r²SCAN gives Pd3Au (Pmmn, orthorhombic) a cell volume V (8 atoms) of 125.1 Å³ and a volume per atom of 15.64 Å³.

r²SCAN gives MnFe3Ni12 (P4/mmm, tetragonal) a cell volume V of 174.9 Å³ and a number of atoms in the cell of 16.

PBEsol predicts that Sc4AuAg3 (P4/mmm, tetragonal) has a cell volume V (Z = 1) of 153.8 Å³ and a volume per atom of 19.22 Å³.

r2SCAN+rVV10 gives ilmenite-type CuVO3 (R-3, rhombohedral) a cell volume V (hexagonal axes) of 292.5 Å³ and a number of atoms in the cell of 30.